Calculated properties

orthorhombic GaAu₂Sr in #62; r2SCAN; total spin moment: 0.00 μB/formula unit
triclinic HfCu₂KBr₈ in #2; r2SCAN+rVV10; net moment: 0.00 μB/formula unit
tetragonal ScSiO₃ in #92; r2SCAN; net magnetic moment: 0.00 μB per formula unit
trigonal CoNiSrF₆ in #163; r2SCAN+U; total magnetic moment: 5.00 μB/formula unit
monoclinic CrV₂TiN₄ in #10; PBEsol (remark: another spin order may be lower); total spin moment: 2.31 μB per formula unit
orthorhombic RuMnCo₂Sc₂Ge₄ in #21; r2SCAN (remark: not the ground state); magnetic moment: 3.92 μB per formula unit
zircon-type praseodymium vanadate; r2SCAN+rVV10 (remark: 4f moments left out); magnetic moment: 0.00 μB per formula unit
CaMn3Te4 in P-3m1; PBE (remark: not the ground state); magnetic moment: 12.96 μB/formula unit
tetragonal Cu₄TiSc in #123; SOGGA; total magnetic moment per formula unit: 0.31 μB
tetragonal PdLi₃H₃ in #123; PBEsol; total spin moment per formula unit: 0.00 μB
rhombohedral Ru₅Hf₄Si in #166; r2SCAN; magnetic moment per formula unit: 0.00 μB
orthorhombic GaSc₃C in #63; r2SCAN; net moment per formula unit: 0.98 μB
orthorhombic BeCoSi in #44; r2SCAN; net moment: 0.00 μB/formula unit
CsReO4 in I41/a; r2SCANh; magnetic moment: 0.00 μB/formula unit
hexagonal thallium monochloride (TlCl) in #194; HSE06+D3; magnetic moment: 0.00 μB per formula unit
Ga2MoO6 in P42/mnm; r2SCAN; net moment per formula unit: 0.00 μB
Co2NiAs3 in P63/mcm; PBE; magnetic moment: 0.00 μB per formula unit
monoclinic Y₃Ge₃Br₂ in #12; r2SCAN+rVV10; total magnetic moment per formula unit: 0.00 μB
orthorhombic Fe₃Ba₂As₄ in #72; PBE; net magnetic moment: 0.00 μB per formula unit
tetragonal sodium tetrathioantimonate (Na₃SbS₄) in #137; r2SCAN; total spin moment: 0.00 μB per formula unit
C14 Laves phase TiFe2 in P63/mmc; PBE; total spin moment per formula unit: 2.64 μB
trigonal HgMgSeS in #156; r2SCAN; total spin moment per formula unit: 0.00 μB
orthorhombic VCuO₃ in #62; r2SCAN; net moment: 0.00 μB/formula unit
hexagonal FeZr₆Te₂ in #189; r2SCAN (remark: the magnetic order is undecided); net magnetic moment per f.u.: 1.32 μB
zinc-blende GeSi; r2SCAN; net moment: 0.00 μB/formula unit
rhombohedral HfLuSbTe in #160; PBEsol; net moment: 0.00 μB/formula unit
tetragonal MnKAs in #129; PBE; magnetic moment per formula unit: 0.00 μB
tetragonal GaMnMgO₄ in #91; r2SCAN+U; magnetic moment: 0.00 μB/formula unit
orthorhombic Ni₅Co₆Ir in #71; r2SCAN (remark: another spin order may be lower); total spin moment per formula unit: 15.66 μB
rhombohedral CeGa₃B₄O₁₂ in #155; r2SCAN+U; net moment: 1.0 μB/formula unit
cubic CaZrF6 in Fm-3m; HSEsol; net magnetic moment: 0.00 μB/formula unit
orthorhombic Cr₂CdP₂O₁₀ in #70; PBE+U (remark: another spin order may be lower); magnetic moment: 4.00 μB per formula unit